DFT results

With r2SCAN meta-GGA, we obtain for V3Se4 (P-1, triclinic) a net magnetic moment of 0.00 μB per formula unit.
With r2SCAN meta-GGA, we obtain for BaHf(PO4)2 (C2/m, monoclinic) a net magnetic moment of 0.00 μB per formula unit.
With r2SCAN meta-GGA, we obtain for Cu3Se2 (P-421m) (remark: the magnetic order is undecided) a magnetic moment per formula unit of 0.55 μB.
Calculations on YCo3As3 (Ama2) with GGA-PBE yield a total magnetic moment of 0.01 μB/formula unit.
Calculations on In2Al(BO3)3 (P-3c1, trigonal) with HSE06 hybrid DFT yield a magnetic moment per formula unit of 0.00 μB.
With HSE06 hybrid DFT, we obtain for Sr2CdP2 (Cmc21) a total magnetic moment of 0.00 μB/formula unit.
Calculations on Hf3RhC2 (P6_3/mmc, hexagonal) with r2SCAN meta-GGA yield a total spin moment per formula unit of 0.00 μB.
With LAK, we obtain for Ni3TeO6 (R3) (remark: other calculations of this phase find no net moment) a magnetic moment of 2.0 μB/formula unit.
With revTPSS, we obtain for Fe3As (Pm-3m, cubic) a magnetic moment of 7.81 μB per formula unit.
Calculations on Ba4O3Te (Pmmm, orthorhombic) with r2SCAN meta-GGA yield a net moment of 0.00 μB per formula unit.
With r2SCAN+rVV10, we obtain for Cs2UO4 (Pbam) a net moment per formula unit of 0.00 μB.
Calculations on WO(PO4) (Pnma) with r2SCAN meta-GGA (remark: the magnetic order is undecided) yield a magnetic moment of 1.00 μB/formula unit.
With r2SCAN meta-GGA, we obtain for Ba4Sr2Pd (C2/m) a total spin moment per formula unit of 0.00 μB.
Calculations on AgZrO3 (I4/mmm, tetragonal) with r2SCAN meta-GGA (remark: the magnetic order is undecided) yield a magnetic moment of 0.69 μB per formula unit.
Calculations on FeCoSn4 (I422, tetragonal) with vdW-DF-C09 (remark: other calculations of this phase find no net moment) yield a net moment of 2.03 μB/formula unit.
Calculations on CsBiF4 (P-3m1, trigonal) with HSE06 hybrid DFT yield a total magnetic moment of 0.00 μB per formula unit.